Simulation summary

Formula & Space group & Method & Result \\
\hline
BaSr$_{2}$Au & R3m, rhombohedral & DFT (r2SCAN) & ⟨V$_{Bader}$⟩(Ba) 68.0 Å3; ⟨V$_{Bader}$⟩(Sr) 33.5 Å3; ⟨V$_{Bader}$⟩(Au) 54.5 Å3 \\
Ba3AgNbS6 & R-3c & r2SCAN+rVV10 & ⟨V$_{Bader}$⟩(Ag) 21.4 Å3; ⟨V$_{Bader}$⟩(Ba) 25.9 Å3; ⟨V$_{Bader}$⟩(Nb) 11.8 Å3; ⟨V$_{Bader}$⟩(S) 28.4 Å3 \\
Sc$_{3}$Pt$_{12}$Al & P4/mmm, tetragonal & DFT (r2SCAN) & ⟨V$_{Bader}$⟩(Sc) 9.1 Å3; ⟨V$_{Bader}$⟩(Pt) 17.9 Å3; ⟨V$_{Bader}$⟩(Al) 5.3 Å3 \\
HfTiZnGa & I$\bar{4}$m2, tetragonal & DFT (r2SCAN) & ⟨V$_{Bader}$⟩(Hf) 16.3 Å3; ⟨V$_{Bader}$⟩(Ti) 12.3 Å3; ⟨V$_{Bader}$⟩(Zn) 17.9 Å3; ⟨V$_{Bader}$⟩(Ga) 20.2 Å3 \\
C$_{14}$H$_{16}$MgN$_{2}$O$_{12}$ & P$\bar{1}$, triclinic & r2SCAN+rVV10 & ⟨V$_{Bader}$⟩(N) 6.3 Å3; ⟨V$_{Bader}$⟩(H) 3.9 Å3; ⟨V$_{Bader}$⟩(Mg) 4.6 Å3; ⟨V$_{Bader}$⟩(C) 10.0 Å3; ⟨V$_{Bader}$⟩(O) 16.2 Å3 \\
Ca$_{2}$MgZn$_{16}$ & R3m, rhombohedral & DFT (r2SCAN) & ⟨V$_{Bader}$⟩(Ca) 14.0 Å3; ⟨V$_{Bader}$⟩(Mg) 6.3 Å3; ⟨V$_{Bader}$⟩(Zn) 17.0 Å3 \\
KHTeOF$_{4}$ & P2$_{1}$, monoclinic & DFT (r2SCAN) & ⟨V$_{Bader}$⟩(K) 20.0 Å3; ⟨V$_{Bader}$⟩(H) 1.7 Å3; ⟨V$_{Bader}$⟩(Te) 16.0 Å3; ⟨V$_{Bader}$⟩(O) 16.9 Å3; ⟨V$_{Bader}$⟩(F) 16.6 Å3 \\
YFePt$_{6}$ & P4/mmm, tetragonal & DFT (r2SCAN) & ⟨V$_{Bader}$⟩(Y) 12.1 Å3; ⟨V$_{Bader}$⟩(Fe) 9.6 Å3; ⟨V$_{Bader}$⟩(Pt) 17.7 Å3 \\